Computed values

According to hybrid DFT (HSE06), F40 Li1 Ni7 Ti1 Y7 in P1, #1 has a cell volume (56 atoms) of 798.0 Å³ and a volume per atom of 14.25 Å³.
According to DFT (PBEsol), Fe2 O6 Pb1 Ti1 in R3, #146 has a cell volume (hexagonal axes) of 337.7 Å³, a number of atoms in the cell of 30 and a volume per atom of 11.26 Å³.
At the DFT (r2SCAN) level, Al2 O6 U1 in C2/m, #12 shows a cell volume (18 atoms) of 192.4 Å³ and a volume per atom of 10.69 Å³.
At the sX-LDA level, Hg1 Pb1 S1 in Pmn2_1, #31 shows a cell volume of 175.4 Å³ and a number of atoms in the cell of 6.
At the PET-OMat-S (machine-learned potential) level, Au2 Ca1 Sn2 in P2_1/m, #11 shows a cell volume of 252.9 Å³ and a number of atoms in the cell of 10.
At the DFT (LDA) level, Al1 Ga1 Mo6 in Pm-3, #200 shows a cell volume of 116.3 Å³ and a number of formula units Z of 1.
At the DFT (PBEsol) level, K2 Pd1 Se10 in Pbam, #55 shows a cell volume (52 atoms) of 1464 Å³.
According to DFT (r2SCAN), spinel Tm2MgS4 has a cell volume of 1330 Å³ and a number of formula units Z of 8.